Calculated properties

Calculations on Ag2CdSiTe4 (space group I-42m) with r²SCAN+rVV10, harmonic yield a r2SCAN ratio of the top to the bottom of the first phonon gap (1 if gapless) of 2.05, a phonon zero-point energy computed with the r2SCAN functional of 23.2 meV/atom and a lattice vibrational entropy (r2SCAN, T = 298 K) of 361.6 J/(mol K).
With r²SCAN, harmonic, we obtain for cubic Ti2C a r2SCAN ratio of the top to the bottom of the first phonon gap (1 if gapless) of 1.58, a phonon zero-point energy computed with the r2SCAN functional of 70.6 meV/atom and a lattice vibrational entropy (r2SCAN, T = 298 K) of 50.4 J/(mol K).
With r²SCAN+rVV10, harmonic, we obtain for LiThSnP3 (space group P-3m1) a r2SCAN ratio of the top to the bottom of the first phonon gap (1 if gapless) of 1.13, a phonon zero-point energy computed with the r2SCAN functional of 39.9 meV/atom and a lattice vibrational entropy (r2SCAN, T = 298 K) of 177.0 J/(mol K).
Calculations on BaC2 (space group R-3m) with r²SCAN, harmonic yield a r2SCAN ratio of the top to the bottom of the first phonon gap (1 if gapless) of 1.18, a phonon zero-point energy computed with the r2SCAN functional of 67.8 meV/atom and a lattice vibrational entropy (r2SCAN, T = 298 K) of 90.9 J/(mol K). In the lab, BaC2 (I4/mmm) shows a standard entropy of 87.9 J/(mol K) (298.15 K).
With r²SCAN, harmonic, we obtain for NaBa2Y3Ag3Te9 (space group Cmcm) a r2SCAN ratio of the top to the bottom of the first phonon gap (1 if gapless) of 1, a phonon zero-point energy computed with the r2SCAN functional of 17.3 meV/atom and a lattice vibrational entropy (r2SCAN, T = 298 K) of 859 J/(mol K).
Calculations on ThTe2 (space group P-3m1) with r²SCAN+D4, harmonic yield a r2SCAN ratio of the top to the bottom of the first phonon gap (1 if gapless) of 1.23, a phonon zero-point energy computed with the r2SCAN functional of 17.3 meV/atom and a lattice vibrational entropy (r2SCAN, T = 298 K) of 145.5 J/(mol K).
With r²SCAN, harmonic, we obtain for CuGa3As2Te2 (space group P-4m2) a r2SCAN ratio of the top to the bottom of the first phonon gap (1 if gapless) of 1, a phonon zero-point energy computed with the r2SCAN functional of 28.9 meV/atom and a lattice vibrational entropy (r2SCAN, T = 298 K) of 292.0 J/(mol K).
With r²SCAN, harmonic, we obtain for SnOF2 (space group C2/c) (element: Sn) a r2SCAN ratio of the top to the bottom of the first phonon gap (1 if gapless) of 1.44, a phonon zero-point energy computed with the r2SCAN functional of 58.8 meV/atom, a lattice vibrational entropy (r2SCAN, T = 298 K) of 90.0 J/(mol K), a centroid of the Sn-projected phonon DOS calculated with r2SCAN of 212 cm-1, a r²SCAN average force constant of tin of 478 N/m and a square root of the one-axis MSD of tin atoms at 0 K calculated with the r²SCAN functional of 0.0325 Å.
With r²SCAN, harmonic, we obtain for K2Pb2Ge2O7 (space group P-3) a r2SCAN ratio of the top to the bottom of the first phonon gap (1 if gapless) of 1.33, a phonon zero-point energy computed with the r2SCAN functional of 55.9 meV/atom and a lattice vibrational entropy (r2SCAN, T = 298 K) of 372 J/(mol K).
With r²SCAN, harmonic, we obtain for Hf4AsN4Te (space group P2/m) a r2SCAN ratio of the top to the bottom of the first phonon gap (1 if gapless) of 1.82, a phonon zero-point energy computed with the r2SCAN functional of 55.5 meV/atom and a lattice vibrational entropy (r2SCAN, T = 298 K) of 260 J/(mol K).
Calculations on K2O (space group Pnma) with r²SCAN, harmonic yield a r2SCAN ratio of the top to the bottom of the first phonon gap (1 if gapless) of 1, a phonon zero-point energy computed with the r2SCAN functional of 30.6 meV/atom and a lattice vibrational entropy (r2SCAN, T = 298 K) of 103.8 J/(mol K). When K2O (cubic, Fm-3m) is measured, the standard entropy is 94.1 J/(mol K) (298.15 K).
With r²SCAN+rVV10, harmonic, we obtain for TlLaTe4 (space group P4/nbm) a r2SCAN ratio of the top to the bottom of the first phonon gap (1 if gapless) of 1.09, a phonon zero-point energy computed with the r2SCAN functional of 15.8 meV/atom and a lattice vibrational entropy (r2SCAN, T = 298 K) of 306.6 J/(mol K).
With r²SCAN+rVV10, harmonic, we obtain for SrW4O12 (space group Im-3m) a r2SCAN ratio of the top to the bottom of the first phonon gap (1 if gapless) of 1.1, a phonon zero-point energy computed with the r2SCAN functional of 70.2 meV/atom and a lattice vibrational entropy (r2SCAN, T = 298 K) of 314 J/(mol K).
Calculations on Mg6Pd3Sn (space group P4/mmm) with r²SCAN, harmonic yield a r2SCAN ratio of the top to the bottom of the first phonon gap (1 if gapless) of 1.37, a phonon zero-point energy computed with the r2SCAN functional of 31.4 meV/atom and a lattice vibrational entropy (r2SCAN, T = 298 K) of 345 J/(mol K).
With r²SCAN, harmonic, we obtain for orthorhombic perovskite YScO3 a r2SCAN ratio of the top to the bottom of the first phonon gap (1 if gapless) of 1.05, a phonon zero-point energy computed with the r2SCAN functional of 63.1 meV/atom and a lattice vibrational entropy (r2SCAN, T = 298 K) of 95.5 J/(mol K).
Calculations on Ag3GeO4 (space group P-1) (element: Ag) with r²SCAN, harmonic yield a r2SCAN ratio of the top to the bottom of the first phonon gap (1 if gapless) of 1.04, a phonon zero-point energy computed with the r2SCAN functional of 54.4 meV/atom, a lattice vibrational entropy (r2SCAN, T = 298 K) of 232.0 J/(mol K), a centroid of the Ag-projected phonon DOS calculated with r2SCAN of 112 cm-1, a r²SCAN average force constant of silver of 142 N/m and a square root of the one-axis MSD of silver atoms at 0 K calculated with the r²SCAN functional of 0.0475 Å.